Calculated properties

Ga2 Li1 Ru1 in P4/mmm, No. 123 by isotropic Eliashberg theory in PBEsol -> superconducting critical temperature T$_c$ from the isotropic Eliashberg equations 0.0 K
Ag1 In4 Na1 Pb1 in P4/mmm, No. 123 by isotropic Eliashberg theory in PBEsol -> superconducting critical temperature T$_c$ from the isotropic Eliashberg equations 3.3 K
Ir1 P1 Y1 in I4$_1$md, No. 109 by isotropic Eliashberg theory in PBEsol -> superconducting critical temperature T$_c$ from the isotropic Eliashberg equations 4.6 K
lanthanum tritelluride in Cmcm, No. 63 by isotropic Eliashberg theory in PBEsol -> superconducting critical temperature T$_c$ from the isotropic Eliashberg equations 1.2 K
Be1 Ca1 Si1 in P$\bar{6}$m2, No. 187 by isotropic Eliashberg theory in PBEsol -> superconducting critical temperature T$_c$ from the isotropic Eliashberg equations 0.3 K
H1 In2 Ti6 in P$\bar{3}$m1, No. 164 by isotropic Eliashberg theory in r2SCAN -> superconducting critical temperature T$_c$ from the isotropic Eliashberg equations 2.5 K
Cd3 Rh4 Sn1 in Im$\bar{3}$m, No. 229 by isotropic Eliashberg theory in PBEsol -> superconducting critical temperature T$_c$ from the isotropic Eliashberg equations 0.0 K
TaIrZn in Cmcm by isotropic Eliashberg theory in PBEsol -> superconducting critical temperature T$_c$ from the isotropic Eliashberg equations 3.4 K
CuAl2-type CuIn$_2$ in I4/mcm, No. 140 by isotropic Eliashberg theory in r2SCAN -> superconducting critical temperature T$_c$ from the isotropic Eliashberg equations 1.0 K
Th2C2N in C2/m by isotropic Eliashberg theory in PBEsol -> superconducting critical temperature T$_c$ from the isotropic Eliashberg equations 0.7 K
Zr2NbCuZn2 in P4/mmm by isotropic Eliashberg theory in PBEsol -> superconducting critical temperature T$_c$ from the isotropic Eliashberg equations 2.5 K
Th4C3P in Pm-3m by isotropic Eliashberg theory in PBEsol -> superconducting critical temperature T$_c$ from the isotropic Eliashberg equations 4.7 K